Calculated properties

compound	space group	system	method	remark	result
zinc-blende beryllium sulphide	-	Cu at an interstitial site, defect formation energy minimized over growth conditions	r²SCAN with HSE06 band edges	further charges may be stable	formation energy in the +1 charge state with the Fermi level at the valence band maximum 0.47 eV; formation energy in the -1 charge state with the Fermi level at the valence band maximum 8.16 eV
monoclinic Ca3Al2P4	C2/c	Al monovacancy, defect formation energy minimized over growth conditions	r²SCAN with HSE06 band edges	further charges may be stable	formation energy in the -3 charge state with the Fermi level at the valence band maximum 4.93 eV
rhombohedral CdGaSbSe	R3m	Si-on-Ga substitution, defect formation energy minimized over growth conditions	r²SCAN+rVV10 with HSE06 band edges	-	formation energy in the +1 charge state with the Fermi level at the valence band maximum 0.10 eV; formation energy in the 0 charge state with the Fermi level at the valence band maximum 1.06 eV
21R-SiC	R3m	Ti on Si's site, site 3a at 0 0 0.62, in the growth that favours it most	r²SCAN with HSE06 band edges	-	formation energy in the 0 charge state with the Fermi level at the valence band maximum 2.23 eV
TiSn2O4	P42/mbc	interstitial H, in the growth that favours it most	r²SCAN with HSE06 band edges	-	formation energy in the -1 charge state with the Fermi level at the valence band maximum 3.38 eV
Ca2PtSnO6	P21/c	N on O's site, site 4e at 0.14 0.2 0.45, in the growth that favours it most	r²SCAN with HSE06 band edges	-	formation energy in the +2 charge state with the Fermi level at the valence band maximum 3.67 eV; formation energy in the 0 charge state with the Fermi level at the valence band maximum 4.05 eV; formation energy in the -1 charge state with the Fermi level at the valence band maximum 5.90 eV
Ag2CuAsO4	P1	As on Cu's site, in the growth that favours it most	r²SCAN with HSE06 band edges	further charges may be stable	formation energy in the +2 charge state with the Fermi level at the valence band maximum 0.46 eV
tetragonal ordered Mg0.5Hg0.5Se	P-4m2	H at an interstitial site, defect formation energy minimized over growth conditions	r²SCAN+rVV10 with HSE06 band edges	-	formation energy in the +1 charge state with the Fermi level at the valence band maximum 0.31 eV; formation energy in the 0 charge state with the Fermi level at the valence band maximum 1.81 eV; formation energy in the -1 charge state with the Fermi level at the valence band maximum 3.59 eV